Simulation summary

compound & symmetry & system & method & remark & result \\
\hline
stoichiometric CuAl & - & - & DFT (r2SCAN) & - & volume change on forming from the elements 0.0821 %; heat of formation -46.0 kJ/mol; energy above competing phases -6.4 kJ/mol; Young's modulus 196 GPa; bulk modulus 127 GPa; shear modulus 79 GPa \\
L10 CoPt & P4/mmm & -1% uniaxial strain along [001] & PBEsol+DMFT & - & electronic heat capacity coefficient γ 44.22 mJ/(mol K²) \\
orthorhombic Er₂Pd₂Te₂Y₅ & Imm2 & - & DFT (r2SCAN) & - & energy above hull 0.0 meV/atom; states at Fermi level 0.71 per eV per atom; unenhanced Sommerfeld coefficient 18.4 mJ/(mol K²); density 6.92 g/cm³; net moment without 4f moments 0.77 μB per formula unit \\
orthorhombic Mo₅Nb & Cmmm & - & PBEsol+DMFT & - & electronic heat capacity coefficient γ 8.322 mJ/(mol K²) \\
Zr2PtZn16 & R3m & - & DFT (r2SCAN) & - & energy above hull 10 meV/atom; cohesive energy 2.40 eV/atom; states at Fermi level 0.29 per eV per atom; unenhanced Sommerfeld coefficient 12.9 mJ/(mol K²); density 8.46 g/cm³; formation energy with spin-orbit coupling -0.258 eV/atom \\
amorphous Hf80Mg12Sr8 oxynitride with 6% N & - & - & r²SCAN+rVV10 & a learned potential made the glass & vibrational entropy at 300 K 2.49 k_B per atom; zero-point energy 66.4 meV/atom \\
orthorhombic Co₂Ge₃Mo & Pmc2₁ & - & DFT (r2SCAN) & - & energy above hull 89 meV/atom; cohesive energy 4.48 eV/atom; states at Fermi level 0.40 per eV per atom; unenhanced Sommerfeld coefficient 5.70 mJ/(mol K²); density 8.42 g/cm³ \\
rhombohedral Hf₃MoV₈ & R3m & - & DFT (r2SCAN) & - & energy above hull 63 meV/atom; cohesive energy 5.15 eV/atom; states at Fermi level 1.45 per eV per atom; unenhanced Sommerfeld coefficient 41.0 mJ/(mol K²); density 9.16 g/cm³; formation energy with spin-orbit coupling 0.014 eV/atom \\
tetragonal IrOsTi₃ & P4mm & - & r²SCAN, harmonic & - & ratio of the lowest phonon gap's upper edge to its lower (1 if there is no gap) by r2SCAN 1; zero-point energy by r2SCAN 39.4 meV per atom; vibrational entropy at 298 K by r2SCAN 138.0 J/(mol K) \\
TiTa2W & Immm & - & PBEsol+DMFT & - & electronic heat capacity coefficient γ 10.784 mJ/(mol K²) \\
orthorhombic AuCaGe₂ & Cmcm & - & DFT (r2SCAN) & - & energy above hull 104 meV/atom; cohesive energy 3.80 eV/atom; states at Fermi level 0.27 per eV per atom; unenhanced Sommerfeld coefficient 2.56 mJ/(mol K²); density 7.42 g/cm³; formation energy with spin-orbit coupling -0.502 eV/atom \\
orthorhombic Ag₂BaGeSe₄ & I222 & - & r²SCAN+rVV10 & - & isochoric heat capacity (50 K) 98.4 J/(mol K); isochoric heat capacity (100 K) 151.2 J/(mol K); isochoric heat capacity (200 K) 183.2 J/(mol K); isochoric heat capacity (298 K) 192.0 J/(mol K); isochoric heat capacity (600 K) 197.6 J/(mol K); isochoric heat capacity (1000 K) 199.2 J/(mol K) \\